Simulation summary

PET-OMAD-S (machine-learned potential) predicts that Al6Se7 [#11] has a volume of the unit cell of 533.4 Å³ and a number of atoms in the cell of 26.

MS0 gives Ge2Si [#156] a volume of the unit cell of 129.7 Å³, a number of formula units Z of 2 and a volume per atom of 21.62 Å³.

DFT-r2SCAN gives ZrScLaBaO6 [#26] a volume of the unit cell (Z = 4) of 563.2 Å³ and a volume per atom of 14.08 Å³.

rev-vdW-DF2 predicts that AgSn2P2 [R-3m] has a volume of the unit cell (hexagonal axes, 15 atoms) of 342.9 Å³.

vdW-DF2 gives alpha-SnO (remark: doubtful: it relaxed to a cell whose proportions differ from the given one's by over 8%) a volume of the unit cell (4 atoms) of 89.35 Å³ and a volume per atom of 22.34 Å³.

PBEsol+D3(BJ) gives CdCl2 [P-4m2] a volume of the unit cell of 77.60 Å³, a number of formula units Z of 1 and a volume per atom of 25.87 Å³.

rev-vdW-DF2 predicts that Ge2C3 [R3m] has a volume of the unit cell (hexagonal axes, 30 atoms) of 341.0 Å³ and a volume per atom of 11.37 Å³.

DFT-PBEsol predicts that AlWCN [P3m1] has a volume of the unit cell of 47.00 Å³, a number of atoms in the cell of 4 and a volume per atom of 11.75 Å³.